Simulation summary

ordered Rb$_{1.5}$Li$_{0.5}$TlI$_3$ (C2/m, #12)
functional: r2SCAN+rVV10
energy above hull: 45 meV/atom
cohesive energy: 2.75 eV/atom
density: 4.67 g/cm³
formation energy with spin-orbit coupling: -1.249 eV/atom

Cu$_2$S$_2$O$_7$ (C2/c, #15)
functional: DFT (r2SCAN)
energy above hull: 159 meV/atom
cohesive energy: 4.07 eV/atom
density: 3.38 g/cm³

Cu$_2$MoO$_4$(SeO$_3$) (P2$_1$/c, #14)
functional: r2SCAN+rVV10
energy above hull: 19 meV/atom
cohesive energy: 4.64 eV/atom
density: 4.71 g/cm³
experiment: density 4.607 g/cm³ (calculated from unit cell, X-ray)

LiCuPuSe3 (Cmcm)
functional: DFT (r2SCAN)
energy above hull: 22 meV/atom
cohesive energy: 3.93 eV/atom
density: 6.64 g/cm³
formation energy with spin-orbit coupling: -1.223 eV/atom

CrCmTeO$_6$ (P$\bar{3}$1c, #163)
functional: r2SCAN+U
energy above hull: 0.0 meV/atom
density: 7.47 g/cm³
net moment: 4 μB per formula unit
formation energy with spin-orbit coupling: -2.303 eV/atom

Ba$_3$TiSn$_2$O$_9$ (P$\bar{3}$m1, #164)
functional: DFT (r2SCAN)
energy above hull: 0.0 meV/atom
cohesive energy: 5.64 eV/atom
density: 6.83 g/cm³
formation energy with spin-orbit coupling: -2.776 eV/atom

Rh(O$_2$)F$_4$ (P$\bar{1}$, #2)
functional: r2SCAN+rVV10
energy above hull: 47 meV/atom
cohesive energy: 3.32 eV/atom
density: 3.60 g/cm³

Cs2NaPbF6 (Fm-3m)
functional: DFT (r2SCAN)
energy above hull: 23 meV/atom
cohesive energy: 3.78 eV/atom
density: 5.36 g/cm³
formation energy with spin-orbit coupling: -2.692 eV/atom